{"compound": "body-centered cubic Nb (110) on top of orthorhombic Si2N2O (110)", "method": "r2SCAN+rVV10", "remark": "this method failed a lab check: work of separation", "work of separation [J m-2]": 2.68}
{"compound": "Co2NiZnC", "space_group": "P4/mmm", "method": "r2SCAN meta-GGA", "interband ε2 at 0.5 eV": 31, "interband ε2 at 0.75 eV": 37, "interband ε2 at 1 eV": 32, "interband ε2 at 1.25 eV": 40, "interband ε2 at 1.5 eV": 34, "interband ε2 at 2 eV": 18}
{"compound": "ThFeAsN", "space_group": "P4/nmm, No. 129", "system": "T = 600 K", "method": "r2SCAN meta-GGA", "median free path ℓ of the phonons that carry heat [nm]": 20, "median group velocity of heat-carrying phonons [km s⁻¹]": 2.2, "median heat-carrier lifetime [ps]": 11}
{"compound": "Ca5Ga6O14", "space_group": "Cmc2_1, No. 36", "system": "gallium self-interstitial", "method": "r2SCAN with HSE06 band edges", "remark": "further charges may be stable", "E_ZPL (hole capture, initial charge +1) [eV]": 2.47, "relaxation energy for hole capture in charge state +1 [eV]": 1.82, "average phonon energy ⟨ħω⟩ for hole trapping at a defect of charge +1 [meV]": 38, "ΔEb (classical, nonradiative hole capture, q = +1) [eV]": 0.06}
{"compound": "TiNbO4", "space_group": "Cmmm, No. 65", "method": "r2SCAN+U", "bulk modulus [GPa]": 205}
{"compound": "Zr3Rh", "space_group": "Cmcm", "method": "r2SCAN meta-GGA", "λep": 0.86, "percentage of the electron-phonon coupling constant λ from the three lowest branches [%]": 26, "Tc [K]": 6.2, "Tc^aniso [K]": 6.7, "McMillan Tc [K]": 6.5, "Allen-Dynes superconducting critical temperature [K]": 6.8, "measured": "Zr75Rh25 (amorphous): electron–phonon coupling constant 0.71 (by McMillan's formula, derived from measured Tc and Debye temperature), superconducting temperature 4.5 K (liquid-quenched metallic glass)"}
{"compound": "Tl2CrPu3O12", "space_group": "C2/m, No. 12", "method": "r2SCAN+U", "ΔHf [eV/atom]": -2.2}
{"compound": "tetragonal TiGa3 (001) on top of cubic PbSe (100)", "method": "r2SCAN+rVV10", "remark": "this method failed a lab check: work of separation", "work of separation [J m-2]": 1.41}
{"compound": "Y2IrGa", "space_group": "P4/mmm, No. 123", "system": "neutral yttrium vacancy, relative to the pure elements, supercell of 32 atoms", "method": "PET-MAD-S 1.6 (machine-learned potential)", "formation enthalpy [eV]": 1.4}
{"compound": "Pd5Sn", "space_group": "C2/m", "method": "r2SCAN+SOC", "density of states within about 0.2 eV of the Fermi energy [states/eV per atom]": 0.613}
{"compound": "Sc3Ir2Ag", "space_group": "P4/mmm", "method": "r2SCAN meta-GGA", "ΔHf [eV/atom]": -0.9}
{"compound": "Zr4CoIr", "space_group": "I422, No. 97", "method": "DFT (PBEsol)", "density of states within about 0.4 eV of the Fermi energy [states/eV per atom]": 1.207}
{"compound": "SnSSe", "space_group": "P2/m, No. 10", "system": "ultrathin sheet, 1 ML", "method": "r2SCAN+D3(BJ)", "cleavage energy Ecl [J m-2]": 0.3}
{"compound": "In2HfTe4", "space_group": "P-3m1", "method": "r2SCAN+rVV10", "bulk modulus [GPa]": 25}
{"compound": "weberite-type calcium pyroantimonate", "system": "substitutional cobalt impurity at the antimony site, Wyckoff 4d, x = 0.25, y = 0.25, z = 0.75", "method": "r2SCAN with HSE06 band edges", "remark": "further charges may be stable", "luminescence band width at 300 K for capture of a hole by the defect with charge -2 [eV]": 0.56}
{"compound": "Ba3SrCa12", "space_group": "P4/mmm", "method": "r2SCAN meta-GGA", "mean Bader effective charge QB of Ba [e]": 0.63, "mean Bader effective charge QB of Sr [e]": 0.89, "mean Bader effective charge QB of Ca [e]": -0.23}
{"compound": "BaGa2As2", "space_group": "P21/c", "system": "at 600 K", "method": "r2SCAN+rVV10", "median free path ℓ of the phonons that carry heat [nm]": 17, "median group velocity of heat-carrying phonons [km s⁻¹]": 2.1, "median heat-carrier lifetime [ps]": 7.7}
{"compound": "Ag2CdGeS4", "space_group": "Pna21", "system": "electrons", "method": "r2SCAN+SOC", "thermopower at 600 K for a doping level of 1e+18 cm⁻³ [μV K⁻¹]": -363, "thermopower at 600 K for a doping level of 1e+19 cm⁻³ [μV K⁻¹]": -179, "thermopower at 600 K for a doping level of 1e+20 cm⁻³ [μV K⁻¹]": -59}
{"compound": "Hf2ZrPb", "space_group": "Cmcm, No. 63", "method": "r2SCAN meta-GGA", "ρ [g/cc]": 12.14, "E_hull (compound itself excluded from the hull) [meV per atom]": 95, "cohesive energy Ec [eV/atom]": 5.43, "total DOS at the Fermi energy [per eV per atom]": 0.58}
{"compound": "Co(VO)2(PO4)2", "space_group": "P21/c", "method": "r2SCAN+U", "remark": "without scattering by spins", "κph,a (300 K, r2SCAN+U BTE) [W/m-K]": 6.86, "lattice thermal conductivity along the b axis at 300 K (BTE, r2SCAN+U) [W/m-K]": 5.05, "κL along c at 300 K (r2SCAN+U, phonon BTE) [W/m-K]": 4.19, "largest principal value of the r2SCAN+U BTE lattice thermal conductivity tensor at 300 K [W/m-K]": 6.87, "r2SCAN+U BTE mean phonon thermal conductivity at 300 K neglecting phonon-isotope scattering [W/m-K]": 5.37}
{"compound": "alpha-rubidium azide", "system": "positive charge carriers (holes)", "method": "HSE06+SOC", "highest power factor normalised by the relaxation time at 300 K [×10¹⁰ W/(m K² s)]": 10, "highest power factor normalised by the relaxation time at 600 K [×10¹⁰ W/(m K² s)]": 20, "highest power factor normalised by the relaxation time at 900 K [×10¹⁰ W/(m K² s)]": 22}
{"compound": "Sr2Au2Sn3", "space_group": "Cmcm, No. 63", "system": "119Sn Mössbauer parameters", "method": "r2SCAN meta-GGA", "average Mössbauer isomer shift (IS) referenced to CaSnO3 or SnO2 [mm/s]": 1.99}
{"compound": "Pd5Cu2Zn2", "space_group": "Cm, No. 8", "method": "r2SCAN meta-GGA", "(ρλ)_max (worst transport axis) [×10⁻¹⁶ Ω m²]": 18.4}
{"compound": "monoclinic ZrS3 (001) on top of rhombohedral GeSb2Te4 (0001)", "method": "r2SCAN+rVV10", "work of separation [J m-2]": 0.29, "closest atomic contact across the interface [Å]": 3.75, "interface dipole [eV]": 0.05}